Simulation summary

| Crystal | Space group | Functional | Remark | Result |
|---|---|---|---|---|
| WVS₃Se | P3m1, trigonal | DFT (LDA) | another spin order may be lower | total spin moment 0.57 μB per formula unit |
| Ra₂LuIrO₆ | Fm3̄m, cubic | DFT-r2SCAN | - | magnetic moment per formula unit 2.0 μB |
| Sr₃PtZn₃ | Imm2, orthorhombic | DFT-r2SCAN | - | total magnetic moment 0.00 μB per formula unit |
| Ti₃CrN₄ | Pm3̄m, cubic | DFT-PBEsol | - | total spin moment 2.29 μB per formula unit |
| ZnP₂H₂ | P1, triclinic | DFT-r2SCAN | - | net magnetic moment 0.00 μB/formula unit |
| RePt₃Fe₄ | Fmm2, orthorhombic | DFT-r2SCAN | not the ground state; doubtful | net moment per formula unit 10.04 μB |
| Ca15Ga(BO3)(SeO3)15 | P1 | r2SCANh | - | net magnetic moment 0.00 μB/formula unit |
| PtIrO4 | Cmmm | DFT-r2SCAN | the magnetic order is undecided | magnetic moment 0.00 μB/formula unit |
| D019 Fe₃Ge | - | DFT-PBEsol | - | magnetic moment per formula unit 6.12 μB |
| Na₂CaP₂O₇ | P1̄, triclinic | DFT-r2SCAN | - | magnetic moment 0.00 μB/formula unit |
| Ca₂CdO₃ | P3̄m1, trigonal | r2SCAN+rVV10 | - | magnetic moment 0.00 μB per formula unit |
| ZrVReO₈ | P2₁, monoclinic | r2SCAN+rVV10 | - | total magnetic moment 0.00 μB/formula unit |
| LaNd₃Zr₄O₁₄ | R3̄m, rhombohedral | DFT-PBEsol | another spin order may be lower | magnetic moment 9.00 μB/formula unit |
| DyFeSi | P4/nmm | HSEsol | other calculations of this phase find no net moment | magnetic moment 5.53 μB/formula unit |
| ZrNb₂CrFe₄ | R3m, rhombohedral | DFT-r2SCAN | - | magnetic moment per formula unit 0.00 μB |
| Na₂PbCl₆ | P2₁/c, monoclinic | r2SCAN+rVV10 | - | magnetic moment 0.00 μB per formula unit |
| VFeRu₂ | P4/mmm, tetragonal | DFT-r2SCAN | - | net magnetic moment 0.00 μB/formula unit |
| Ni3Rh13 | Amm2 | DFT-r2SCAN | - | net magnetic moment 0.00 μB per formula unit |
| Li₈CaZn₄ | I4/mmm, tetragonal | DFT-r2SCAN | - | total spin moment per formula unit 0.00 μB |
| Na3SmBr6 | R-3 | r2SCAN+rVV10 | 4f moments left out | net moment 0.00 μB/formula unit |
| YMn₂Sn₂ | I4/mmm, tetragonal | v2-sregTM | not the ground state | total magnetic moment 7.37 μB/formula unit |
| Y2IrO6 | P321 | DFT-r2SCAN | - | net moment 0.00 μB/formula unit |
| BiCuOTe | P4/nmm, tetragonal | DFT-r2SCAN | - | net moment per formula unit 0.00 μB |
| GaSiAsSe | R3m | DFT-r2SCAN | - | total spin moment 0.00 μB per formula unit |